formula, space group, functional, result
antiperovskite CTi3Tl, -, r2SCAN meta-GGA, main component Vzz of the EFG tensor at Ti -11.8 ×10²¹ V/m²; asymmetry parameter of the electric field gradient at Ti 0.00; magnitude of CQ(Ti) 70.3 MHz; highest pure quadrupole resonance frequency of titanium 15.1 MHz; main component Vzz of the EFG tensor at Tl -0.28 ×10²¹ V/m²; asymmetry parameter of the electric field gradient at Tl 0.00
trigonal Br6CsPbTm, "P312, #149", r2SCAN+rVV10, main component Vzz of the EFG tensor at Cs -1.12 ×10²¹ V/m²; asymmetry parameter of the electric field gradient at Cs 0.00; magnitude of CQ(Cs) 0.093 MHz; highest pure quadrupole resonance frequency of cesium 0.020 MHz; main component Vzz of the EFG tensor at Pb 2.18 ×10²¹ V/m²; asymmetry parameter of the electric field gradient at Pb 0.00
tetragonal AuRh2Si, "P4/mmm, #123", r2SCAN meta-GGA, main component Vzz of the EFG tensor at Rh 0.51 ×10²¹ V/m²; asymmetry parameter of the electric field gradient at Rh 0.00; asymmetry parameter of the electric field gradient at Si 0.00
tetragonal Ba2Bi3P2Sr5, "I4/mmm, #139", r2SCAN+rVV10, main component Vzz of the EFG tensor at Ba -15.5 ×10²¹ V/m²; asymmetry parameter of the electric field gradient at Ba 0.00; magnitude of CQ(Ba) 88.5 MHz; highest pure quadrupole resonance frequency of barium 44.3 MHz; main component Vzz of the EFG tensor at P 1.18 ×10²¹ V/m²; asymmetry parameter of the electric field gradient at P 0.00
orthorhombic Cs2KTe3, "Cmcm, #63", r2SCAN+rVV10, main component Vzz of the EFG tensor at Cs -4.67 ×10²¹ V/m²; asymmetry parameter of the electric field gradient at Cs 0.84; magnitude of CQ(Cs) 0.387 MHz; highest pure quadrupole resonance frequency of cesium 0.077 MHz; main component Vzz of the EFG tensor at K -1.27 ×10²¹ V/m²; asymmetry parameter of the electric field gradient at K 0.88
tetragonal Cu3FeS4, "I-42m, #121", r2SCAN meta-GGA, main component Vzz of the EFG tensor at Fe 0.54 ×10²¹ V/m²; asymmetry parameter of the electric field gradient at Fe 0.00; main component Vzz of the EFG tensor at S -0.27 ×10²¹ V/m²; asymmetry parameter of the electric field gradient at S 0.19; magnitude of CQ(S) 0.461 MHz; highest pure quadrupole resonance frequency of sulfur 0.232 MHz
hexagonal Al3FeIn2Y3, "P-62m, #189", r2SCAN meta-GGA, main component Vzz of the EFG tensor at Y -4.81 ×10²¹ V/m²; asymmetry parameter of the electric field gradient at Y 0.42; main component Vzz of the EFG tensor at Fe -1.70 ×10²¹ V/m²; asymmetry parameter of the electric field gradient at Fe 0.60; main component Vzz of the EFG tensor at In -13.2 ×10²¹ V/m²; asymmetry parameter of the electric field gradient at In 0.07
orthorhombic In6La5Y, "Immm, #71", r2SCAN meta-GGA, main component Vzz of the EFG tensor at Y -1.33 ×10²¹ V/m²; asymmetry parameter of the electric field gradient at Y 0.05
Mg2CrH6, Fm-3m, r2SCAN meta-GGA, main component Vzz of the EFG tensor at Mg 0.00 ×10²¹ V/m²; main component Vzz of the EFG tensor at Cr 0.00 ×10²¹ V/m²; main component Vzz of the EFG tensor at H 0.75 ×10²¹ V/m²; asymmetry parameter of the electric field gradient at H 0.00; magnitude of CQ(H) 0.052 MHz; highest pure quadrupole resonance frequency of hydrogen 0.039 MHz
tetragonal Ca2GaGe3Ir4, "P-4m2, #115", r2SCAN meta-GGA, main component Vzz of the EFG tensor at Ca 0.86 ×10²¹ V/m²; asymmetry parameter of the electric field gradient at Ca 0.14; magnitude of CQ(Ca) 0.845 MHz; highest pure quadrupole resonance frequency of calcium 0.181 MHz; main component Vzz of the EFG tensor at Ga -2.30 ×10²¹ V/m²; asymmetry parameter of the electric field gradient at Ga 0.00
PbO, Pmn21, r2SCAN+rVV10, main component Vzz of the EFG tensor at Pb -44.7 ×10²¹ V/m²; asymmetry parameter of the electric field gradient at Pb 0.17; main component Vzz of the EFG tensor at O -2.23 ×10²¹ V/m²; asymmetry parameter of the electric field gradient at O 0.67; magnitude of CQ(O) 1.38 MHz; highest pure quadrupole resonance frequency of oxygen 0.386 MHz
triclinic MnC6H2O4N2·2H2O, "P-1, #2", r2SCAN+rVV10, main component Vzz of the EFG tensor at Mn 4.48 ×10²¹ V/m²; asymmetry parameter of the electric field gradient at Mn 0.60; magnitude of CQ(Mn) 35.7 MHz; highest pure quadrupole resonance frequency of manganese 10.1 MHz; main component Vzz of the EFG tensor at N -8.60 ×10²¹ V/m²; asymmetry parameter of the electric field gradient at N 0.43
monoclinic GePd8Pt2, "C2/m, #12", r2SCAN meta-GGA, main component Vzz of the EFG tensor at Ge -1.69 ×10²¹ V/m²; asymmetry parameter of the electric field gradient at Ge 0.75; magnitude of CQ(Ge) 8.01 MHz; highest pure quadrupole resonance frequency of germanium 1.27 MHz
Ag2GeO4, Fddd, r2SCAN meta-GGA, main component Vzz of the EFG tensor at O -10.2 ×10²¹ V/m²; asymmetry parameter of the electric field gradient at O 0.27; magnitude of CQ(O) 6.34 MHz; highest pure quadrupole resonance frequency of oxygen 1.88 MHz
orthorhombic Mg5SnY6, "Cmmm, #65", r2SCAN meta-GGA, main component Vzz of the EFG tensor at Sn 0.09 ×10²¹ V/m²; asymmetry parameter of the electric field gradient at Sn 0.38
monoclinic C7H13IO5, "C2, #5", r2SCAN+rVV10, main component Vzz of the EFG tensor at I 103 ×10²¹ V/m²; asymmetry parameter of the electric field gradient at I 0.08; magnitude of CQ(I) 1721 MHz; highest pure quadrupole resonance frequency of iodine 516 MHz